Calculated properties

| formula | symmetry | functional | result |
|---|---|---|---|
| AlTi<sub>2</sub>V<sub>2</sub>N<sub>3</sub> | P6<sub>3</sub>/mmc | DFT-PBEsol | volume of the unit cell 167.5 Å³; number of atoms in the cell 16; volume per atom 10.47 Å³ |
| NiRu<sub>4</sub>Al<sub>5</sub> | P4/m | DFT-r2SCAN | cell volume 130.0 Å³; number of atoms in the cell 10 |
| MoNi<sub>6</sub>In | P4/mmm | DFT-PBEsol | unit cell volume (Z = 1) 95.59 Å³ |
| HfSiC<sub>2</sub> | P6<sub>3</sub>mc | PET-OMAD-S (machine-learned potential) | cell volume V (8 atoms) 104.5 Å³; volume per atom 13.06 Å³ |
| CaNiGa<sub>6</sub> | P4/mmm | MACE-MPA-0 (machine-learned potential) | unit-cell volume 147.8 Å³; number of atoms in the cell 8; volume per atom 18.48 Å³ |
| Li<sub>2</sub>GeWO<sub>6</sub> | P4/m | DFT-PBEsol | conventional cell volume 101.2 Å³; number of atoms in the cell 10; volume per atom 10.12 Å³ |
| TiO2 | P41212 | PET-MAD-S 1.6 (machine-learned potential) | conventional cell volume 289.7 Å³; number of formula units Z 4 |
| Ta<sub>6</sub>GaSi | P-6m2 | MS2 | cell volume 133.7 Å³; number of formula units Z 1 |
| Y<sub>3</sub>Rh<sub>2</sub>ZnAu<sub>2</sub> | Ama2 | DFT-r2SCAN | unit-cell volume (32 atoms) 658.5 Å³ |
| In2Ga2N3Sb | R3m | PET-OMat-S (machine-learned potential) | cell volume V (hexagonal axes, Z = 3) 424.8 Å³ |
| Hf<sub>2</sub>V | P-3m1 | DFT-PBE | volume of the conventional unit cell (6 atoms) 118.9 Å³; volume per atom 19.82 Å³ |
| CaSc2O4 | Fd-3m | DFT-HSE06 | volume of the conventional unit cell 743.8 Å³; number of atoms in the cell 56; volume per atom 13.28 Å³ |
| TlPbI3 | Cmcm | DFT-PBEsol | volume of the unit cell 793.2 Å³; number of formula units Z 4 |
| Bi2Se2IBr | Pm | HSE06+D3(BJ) | volume of the unit cell 190.7 Å³; number of atoms in the cell 6 |
| Cr5O12 | P21/c | r2SCAN+U | volume of the conventional unit cell 950.0 Å³; number of formula units Z 4 |
| ordered TiS<sub>0.5</sub>Se<sub>0.5</sub>Te | R3m | BEEF-vdW | unit cell volume (hexagonal axes, 18 atoms) 463.6 Å³ |
| Ge<sub>2</sub>SiAs<sub>3</sub> | C2/m | r2SCAN+rVV10 | unit cell volume 558.2 Å³; number of atoms in the cell 24 |
| Y<sub>2</sub>AgF<sub>8</sub> | C2/m | DFT-r2SCAN | cell volume V 319.1 Å³; number of atoms in the cell 22 |
| GaB<sub>5</sub>N<sub>4</sub>P<sub>2</sub> | Amm2 | GFN1-xTB (tight binding) | unit-cell volume 308.2 Å³; number of atoms in the cell 24 |
| WNb2SnS8 | C2/m | DFT-PBE | unit-cell volume (24 atoms) 524.7 Å³ |
| HfTiS<sub>2</sub>Se<sub>2</sub> | P2/m | vdW-DF2 | conventional cell volume 148.2 Å³; number of formula units Z 1 |
| CaPoO<sub>3</sub> | R-3 | DFT-r2SCAN | conventional cell volume (hexagonal axes, 30 atoms) 462.3 Å³ |
| CaFe<sub>2</sub>P<sub>2</sub> | I4/mmm | DFT-r2SCAN | cell volume V 160.4 Å³; number of atoms in the cell 10; volume per atom 16.04 Å³ |
| ordered Cd<sub>0.8</sub>Hg<sub>0.2</sub>S<sub>0.2</sub>Te<sub>0.8</sub> | Cm | vdW-DF | cell volume V 725.0 Å³; number of atoms in the cell 20 |